First-principles data

* fluorite O2Zr: WC volume of the unit cell (Z = 4) 131.1 Å³